Computed values

1. wurtzite cadmium sulfide(11-20) surface [P63mc, #186], outermost layer CdS, subsurface CdS, from the bulk band edges: HSE06 surface EA 4.42 eV [measured: CdS (P63mc): surface electron affinity = 4.5 eV]
2. calcium ferrite-type CaAl2O4 [Pnma]: LC-ωPBE theoretical E_g 12.63 eV
3. Cl3KNaTl [P21/m, #11]: r2SCAN+rVV10 occupied Cl 3p band centre relative to the VBM -1.49 eV
4. Er4Ge6Rh7 [Im-3m, #229]: r2SCAN wavelength of the reflectance dip 440 nm, R at the reflectance dip 44 %
5. monoclinic MoO2 (010)/Li (111) interface: r2SCAN+rVV10 W_sep 3.31 J/m2, minimum distance across the interface d_min 1.80 Å, Φ(MoO2) − Φ(Li) 3.11 eV
6. Mn3PS8 [R-3m, #166]: r2SCAN+rVV10 largest sphere-integrated spin magnetisation 2.79 Bohr magnetons
7. manganese orthovanadate (Mn3V2O8) [P-1, #2]: CHGNet 0.3.0 (machine-learned potential) wavenumber of the lowest-lying optical phonon at the Brillouin zone centre (negative if imaginary) -46.67 cm-1
8. Ca3Ga2P4 [C2/c, #15]: r2SCAN crystallographic density D_x 3.18 g cm⁻³, energy above the convex hull of competing phases -3 meV/atom, cohesive energy 3.88 eV atom⁻¹ [measured: density = 3.174 g/cm³ (monoclinic, single crystal, 200 K, X-ray density)]
9. AgCuSe2Sr [C2/m, #12]: r2SCAN closest Cu–Se contact distance 2.39 Å, closest Ag–Se contact distance 2.65 Å, closest Sr–Se contact distance 2.99 Å
10. C3MoNTi3 [R3m, #160]: HSE06 DOS near E_F (about ±0.2 eV) 0.288 states/eV per atom
11. BaCuPuTe4 [P21/m, #11]: r2SCAN+rVV10 mean Ba Bader volume 27.9 Å3, mean Cu Bader volume 15.3 Å3, mean Pu Bader volume 22.3 Å3, mean Te Bader volume 38.0 Å3
12. Co2MgTi2 [P4/mbm, #127]: r2SCAN closest Ti–Co contact distance 2.51 Å, closest Mg–Co contact distance 2.75 Å